DFT results

Calculations on 2H-CrSe₂ with r2SCAN+rVV10 yield an electron effective mass in the ab plane of 1.1 m_0 and a m_e* along c of 6.7 m_0.

Calculations on SrVO₃ [I4/mcm, no. 140] with r2SCAN+U yield an energy above the convex hull of 0.0 meV/atom and a mass density of 5.39 g cm⁻³.

Calculations on MgSnP2O7 [P-1] with r2SCAN shifted to the HSE06 gap yield a long-wavelength limit of the optical refractive index n_∞ of 1.78, an electronic contribution to the dielectric constant of 3.18, an optical constant n at 589 nm of 1.82, a birefringence in the long-wavelength limit of 0.037, a birefringence at a wavelength of 589 nm of 0.042 and a V_d of 34.

Calculations on a substitutional Sn impurity at the Sb site (site 1 of 3) in GaAl₅As₃Sb₃ [Pmm2, no. 25] (1 of 6 replaced) with DFT (PBEsol) (remark: doubtful) yield a ΔE_sub of 0.91 eV.

Calculations on a film of BaPd(010) on MgCN₂(011̄2) with r2SCAN+rVV10 yield a shortest interatomic distance across the interface of 2.91 Å and an interface dipole of -0.191 eV.

Calculations on Rb₄Mg₄BiAs₃ [I4mm, no. 107] with SCAN+rVV10 yield a calculated bandgap energy of 1.13 eV.

With r2SCAN+rVV10, we obtain for SrIr₂Si₂ [I4/mmm, no. 139] (under uniaxial strain of +3% in the [100] direction) a calculated bandgap energy of 0.00 eV.

Calculations on Sr₆Bi₂Ga₁₂O₂₇ [R3, no. 146] with DFT (r2SCAN) yield a Bader volume averaged over Sr sites of 17.3 Å3, a Bader volume averaged over Bi sites of 21.3 Å3, a Bader volume averaged over Ga sites of 9.0 Å3 and a Bader volume averaged over O sites of 16.1 Å3.